[r2SCAN+SOC] beta-tungsten diphosphide (remark: The undoped crystal's own electrons and holes change the coefficient by 10 μV/K or more up to 10²¹ per cm³ at 300 K, up to 10²¹ at 600 K and up to 10²¹ at 900 K, and the second set's often at heavier doping and lower temperature too. Those values hang on the overlap, and on giving electrons and holes the same relaxation time. r2SCAN can close a real gap. HSE06 gives these bands no gap): thermoelectric power of the undoped crystal parallel to the a axis at 300 K = 4 μV/K, thermoelectric power of the undoped crystal parallel to the a axis at 600 K = 5 μV/K, thermoelectric power of the undoped crystal parallel to the a axis at 900 K = 3 μV/K, intrinsic Seebeck coefficient along the b axis at 300 K = -11 μV/K, intrinsic Seebeck coefficient along the b axis at 600 K = -21 μV/K, intrinsic Seebeck coefficient along the b axis at 900 K = -27 μV/K
[r2SCAN+SOC] orthorhombic AsCaSbSrZn (Cmc21) (remark: The undoped crystal's own electrons and holes change the coefficient by 10 μV/K or more up to 10¹⁸ per cm³ at 900 K, and the second set's often at heavier doping and lower temperature too. Those values hang on the gap, and on giving electrons and holes the same relaxation time. r2SCAN usually makes a gap too narrow. HSE06 gives these bands a gap of 0.83 eV): Sc (undoped, 300 K) = 474 μV/K, Sc (undoped, 600 K) = 225 μV/K, Sc (undoped, 900 K) = 157 μV/K
[r2SCAN+SOC] rhombohedral Ag3S8TeY3 (R-3m): Seebeck coefficient at zero doping and T = 900 K = -130 μV/K
[r2SCAN+SOC] orthorhombic AgBaLaSe3 (Cmcm): thermoelectric power of the undoped crystal parallel to the a axis at 900 K = -421 μV/K, intrinsic Seebeck coefficient along the b axis at 900 K = -116 μV/K, Sc (undoped, 900 K) = -180 μV/K
[HSE06+SOC] Ca5As4 (Cmce): thermoelectric power of the undoped crystal parallel to the a axis at 600 K = 563 μV/K, thermoelectric power of the undoped crystal parallel to the a axis at 900 K = 407 μV/K, intrinsic Seebeck coefficient along the b axis at 600 K = -134 μV/K, intrinsic Seebeck coefficient along the b axis at 900 K = -157 μV/K, Sc (undoped, 600 K) = -29 μV/K, Sc (undoped, 900 K) = -67 μV/K
[r2SCAN+SOC] tetragonal thallium gallium selenide (TlGaSe2) (I4/mcm) (remark: The undoped crystal's own electrons and holes change the coefficient by 10 μV/K or more up to 10¹⁸ per cm³ at 600 K and up to 10¹⁹ at 900 K, and the second set's often at heavier doping and lower temperature too. Those values hang on the gap, and on giving electrons and holes the same relaxation time. r2SCAN usually makes a gap too narrow. HSE06 gives these bands a gap of 0.73 eV): Seebeck coefficient at zero doping and T = 300 K = -164 μV/K, Seebeck coefficient at zero doping and T = 600 K = -97 μV/K, Seebeck coefficient at zero doping and T = 900 K = -92 μV/K
[HSE06+SOC] monoclinic Bi2O2S3Sr2 (C2/m): Seebeck coefficient at zero doping and T = 900 K = 130 μV/K
[r2SCAN+SOC] monoclinic K2S5Sn2 (C2/c): Seebeck coefficient at zero doping and T = 900 K = -671 μV/K
[r2SCAN+SOC] monoclinic AsInTe3 (P21/m) (remark: The undoped crystal's own electrons and holes change the coefficient by 10 μV/K or more up to 10²⁰ per cm³ at 300 K, up to 10²¹ at 600 K and up to 10²¹ at 900 K, and the second set's often at heavier doping and lower temperature too. Those values, of which some even have their sign reversed, hang on the overlap, and on giving electrons and holes the same relaxation time. r2SCAN can close a real gap. HSE06 gives these bands a gap of 0.09 eV): Seebeck coefficient at zero doping and T = 300 K = 13 μV/K, Seebeck coefficient at zero doping and T = 600 K = -31 μV/K, Seebeck coefficient at zero doping and T = 900 K = -70 μV/K
[HSE06] orthorhombic B4DyMo (Pbam): thermoelectric power of the undoped crystal parallel to the a axis at 300 K = -247 μV/K, thermoelectric power of the undoped crystal parallel to the a axis at 600 K = -224 μV/K, thermoelectric power of the undoped crystal parallel to the a axis at 900 K = -188 μV/K, intrinsic Seebeck coefficient along the b axis at 300 K = -584 μV/K, intrinsic Seebeck coefficient along the b axis at 600 K = -411 μV/K, intrinsic Seebeck coefficient along the b axis at 900 K = -314 μV/K
[HSE06+SOC] hexagonal CaGeZn (P63/mmc): thermoelectric power of the undoped crystal parallel to the a axis at 900 K = 16 μV/K, Sc (undoped, 300 K) = -148 μV/K, Sc (undoped, 600 K) = -180 μV/K, Sc (undoped, 900 K) = -189 μV/K
[r2SCAN+SOC] orthorhombic Ca3Ga5 (Cmcm) (remark: The undoped crystal's own electrons and holes change the coefficient by 10 μV/K or more up to 10²¹ per cm³ at 300 K, up to 10²¹ at 600 K and up to 10²¹ at 900 K, and the second set's often at heavier doping and lower temperature too. Those values hang on the overlap, and on giving electrons and holes the same relaxation time. r2SCAN can close a real gap. HSE06 gives these bands no gap): thermoelectric power of the undoped crystal parallel to the a axis at 300 K = 2 μV/K, thermoelectric power of the undoped crystal parallel to the a axis at 600 K = 7 μV/K, thermoelectric power of the undoped crystal parallel to the a axis at 900 K = 14 μV/K, intrinsic Seebeck coefficient along the b axis at 600 K = 7 μV/K, intrinsic Seebeck coefficient along the b axis at 900 K = 12 μV/K
[r2SCAN+SOC] MoCoB (Pnma) (remark: The undoped crystal's own electrons and holes change the coefficient by 10 μV/K or more up to 10²¹ per cm³ at 300 K, up to 10²¹ at 600 K and up to 10²¹ at 900 K, and the second set's often at heavier doping and lower temperature too. Those values hang on the overlap, and on giving electrons and holes the same relaxation time. r2SCAN can close a real gap. HSE06 gives these bands no gap): Sc (undoped, 300 K) = 26 μV/K, Sc (undoped, 600 K) = 30 μV/K, Sc (undoped, 900 K) = 26 μV/K
[r2SCAN+SOC] Ag3VS4 (Pmn21) (remark: The undoped crystal's own electrons and holes change the coefficient by 10 μV/K or more up to 10¹⁸ per cm³ at 600 K and up to 10¹⁹ at 900 K, and the second set's often at heavier doping and lower temperature too. Those values hang on the gap, and on giving electrons and holes the same relaxation time. r2SCAN usually makes a gap too narrow. HSE06 gives these bands a gap of 1.38 eV): Seebeck coefficient at zero doping and T = 600 K = 333 μV/K, Seebeck coefficient at zero doping and T = 900 K = 234 μV/K
[r2SCAN+SOC] trigonal S2SeSn3 (P-3m1) (remark: The undoped crystal's own electrons and holes change the coefficient by 10 μV/K or more up to 10¹⁹ per cm³ at 300 K, up to 10²⁰ at 600 K and up to 10²⁰ at 900 K, and the second set's often at heavier doping and lower temperature too. Those values, of which some even have their sign reversed, hang on the gap, and on giving electrons and holes the same relaxation time. r2SCAN usually makes a gap too narrow. HSE06 gives these bands a gap of 0.16 eV): thermoelectric power of the undoped crystal parallel to the a axis at 600 K = -31 μV/K, thermoelectric power of the undoped crystal parallel to the a axis at 900 K = -15 μV/K, Sc (undoped, 900 K) = -21 μV/K
[HSE06+SOC] kesterite CZGeSe: thermoelectric power of the undoped crystal parallel to the a axis at 600 K = -550 μV/K, thermoelectric power of the undoped crystal parallel to the a axis at 900 K = -335 μV/K, Sc (undoped, 600 K) = -503 μV/K, Sc (undoped, 900 K) = -250 μV/K